Calculated properties

| formula | space group | theory | S1 exciton binding energy (BSE) [eV] | singlet–triplet energy gap ΔEST [meV] | energy difference ΔE between the first non-dark singlet state and the lowest singlet state [meV] |
|---|---|---|---|---|---|
| Y2RhTa3O6F12 | No. 147 | the Bethe-Salpeter equation (on r2SCAN's bands) | 4.424 | 607.1 | 3924 |